Calculated properties

DFT-r2SCAN gives La4FeSi (P-1) a mean Bader effective charge Q_B of La of 0.79 e, a mean Bader effective charge Q_B of Fe of -1.26 e and a mean Bader effective charge Q_B of Si of -1.90 e.